vdW-DF3-opt2 run on SnPb₂SiO₈ (P2/m) finished: volume of the unit cell = 146.1 Å³, number of formula units Z = 1
r²SCAN+D3(BJ) run on Li₂BaTe₂ (P-3m1) finished: cell volume = 154.9 Å³, number of formula units Z = 1
GGA-PBEsol run on ScAlN2 (R-3m) finished: unit cell volume (hexagonal axes, 12 atoms) = 117.1 Å³
r²SCAN+rVV10 run on Ca3As4 (Fdd2) finished: unit cell volume = 1368 Å³, number of atoms in the cell = 56, volume per atom = 24.42 Å³
MACE-MPA-0 (machine-learned potential) run on trirutile-type nickel tantalate finished: volume of the conventional unit cell (18 atoms) = 210.5 Å³, volume per atom = 11.70 Å³
r²SCAN+U run on potassium ferrate(V) (Pnma) finished: unit-cell volume (32 atoms) = 537.9 Å³
r²SCAN+U run on CeSmO₂Cl₂ (P4mm) finished: cell volume = 110.8 Å³, number of formula units Z = 1
PET-OMAD-S (machine-learned potential) run on barium antimonate (P4/mmm) finished: cell volume = 128.1 Å³, number of formula units Z = 1, volume per atom = 14.23 Å³